1. CdCu₂GeSTe₃ (#8): HSE06 with spin–orbit coupling intrinsic S at T = 600 K (DOS scattering model) -394 μV/K, intrinsic S at T = 900 K (DOS scattering model) -300 μV/K
2. ordered CdTe₀.₂₅Se₀.₇₅ (#215): HSE06 with spin–orbit coupling intrinsic S at T = 900 K (DOS scattering model) -668 μV/K
3. NbSiAs (P4/nmm): r²SCAN with spin–orbit coupling (remark: The undoped crystal's own electrons and holes change the coefficient by 10 μV/K or more up to 10²¹ per cm³ at 300 K, up to 10²¹ at 600 K and up to 10²¹ at 900 K, and the second set's often at heavier doping and lower temperature too. Those values, of which some even have their sign reversed, hang on the overlap, and on giving electrons and holes the same relaxation time. r2SCAN can close a real gap. HSE06 gives these bands no gap) intrinsic S at T = 300 K (DOS scattering model) -9 μV/K, intrinsic S at T = 600 K (DOS scattering model) -10 μV/K, intrinsic S at T = 900 K (DOS scattering model) -10 μV/K
4. KPrTe2 (R-3m): HSE06 hybrid DFT intrinsic S at T = 900 K (DOS scattering model) -112 μV/K
5. Ba₅Bi₂O₂ (#12): r²SCAN with spin–orbit coupling (remark: The undoped crystal's own electrons and holes change the coefficient by 10 μV/K or more up to 10¹⁹ per cm³ at 900 K, and the second set's often at heavier doping and lower temperature too. Those values hang on the gap, and on giving electrons and holes the same relaxation time. r2SCAN usually makes a gap too narrow. HSE06 gives these bands a gap of 1.11 eV) intrinsic S at T = 600 K (DOS scattering model) -462 μV/K, intrinsic S at T = 900 K (DOS scattering model) -382 μV/K
6. PtSe2 (R-3m): r²SCAN with spin–orbit coupling (remark: The undoped crystal's own electrons and holes change the coefficient by 10 μV/K or more up to 10¹⁹ per cm³ at 600 K and up to 10²⁰ at 900 K, and the second set's often at heavier doping and lower temperature too. Those values, of which some even have their sign reversed, hang on the gap, and on giving electrons and holes the same relaxation time. r2SCAN usually makes a gap too narrow. HSE06 gives these bands a gap of 0.76 eV) intrinsic S at T = 300 K (DOS scattering model) -496 μV/K, intrinsic S at T = 600 K (DOS scattering model) -228 μV/K, intrinsic S at T = 900 K (DOS scattering model) -147 μV/K
7. As₄Sn₃ (#215): r²SCAN with spin–orbit coupling (remark: The undoped crystal's own electrons and holes change the coefficient by 10 μV/K or more up to 10¹⁹ per cm³ at 900 K, and the second set's often at heavier doping and lower temperature too. Those values hang on the gap, and on giving electrons and holes the same relaxation time. r2SCAN usually makes a gap too narrow. HSE06 gives these bands a gap of 1.09 eV) intrinsic S at T = 600 K (DOS scattering model) -658 μV/K, intrinsic S at T = 900 K (DOS scattering model) -436 μV/K
8. As₂V (#12): r²SCAN with spin–orbit coupling (remark: The undoped crystal's own electrons and holes change the coefficient by 10 μV/K or more up to 10²¹ per cm³ at 300 K, up to 10²¹ at 600 K and up to 10²¹ at 900 K, and the second set's often at heavier doping and lower temperature too. Those values, of which some even have their sign reversed, hang on the overlap, and on giving electrons and holes the same relaxation time. r2SCAN can close a real gap. HSE06 gives these bands no gap) intrinsic S at T = 300 K (DOS scattering model) -36 μV/K, intrinsic S at T = 600 K (DOS scattering model) -32 μV/K, intrinsic S at T = 900 K (DOS scattering model) -20 μV/K